Simulation summary

According to PBEsol+DMFT, MgNiP (No. 194) has a linear specific heat coefficient γ of 4.629 mJ/(mol K²).

At the PBEsol+DMFT level, Mn3B4 (No. 71) ((010) biaxial strain, ε = -1%) shows a linear specific heat coefficient γ of 58.177 mJ/(mol K²).

According to PBEsol+DMFT, LaCoGe (P4/nmm) (-1.5% biaxial strain in the (001) plane) has a linear specific heat coefficient γ of 11.295 mJ/(mol K²).

At the PBEsol+DMFT level, Ta2NbGa2 (100) (No. 127) (d_slab = 3.4 Å) shows a linear specific heat coefficient γ of 12.645 mJ/(mol K²).

According to PBEsol+DMFT, PtNiCu3 (010) (No. 44) (d_slab = 3.5 Å) has a linear specific heat coefficient γ of 29.155 mJ/(mol K²).

According to PBEsol+DMFT, BaRuPF (P4/nmm) (-1% uniaxial strain along [100]) has a linear specific heat coefficient γ of 2.800 mJ/(mol K²).

At the PBEsol+DMFT level, Fe3As (P63/mmc) shows a linear specific heat coefficient γ of 146.20 mJ/(mol K²).

According to PBEsol+DMFT, TiZrGe (No. 139) has a linear specific heat coefficient γ of 4.749 mJ/(mol K²).

At the PBEsol+DMFT level, V3FeAl2C2 (No. 156) shows a linear specific heat coefficient γ of 59.704 mJ/(mol K²).

At the PBEsol+DMFT level, WTi (No. 131) shows a linear specific heat coefficient γ of 5.704 mJ/(mol K²).

According to PBEsol+DMFT, WIr3Co2 (No. 12) (-1.5% uniaxial deformation along [001]) has a linear specific heat coefficient γ of 22.992 mJ/(mol K²).

According to PBEsol+DMFT, BaNi2Ga (No. 166) has a linear specific heat coefficient γ of 6.124 mJ/(mol K²).